orthorhombic ScTe₃ (Cmcm) | r2SCAN+rVV10 | lattice strain on going from bulk to free-standing monolayer: 0.0 % | repeat distance per layer in the bulk: 12.42 Å | shortest distance between atoms in adjacent layers: 4.28 Å
YBrF2 (R-3m) | r2SCAN+rVV10 | lattice strain on going from bulk to free-standing monolayer: 0.0 % | repeat distance per layer in the bulk: 10.43 Å | shortest distance between atoms in adjacent layers: 3.89 Å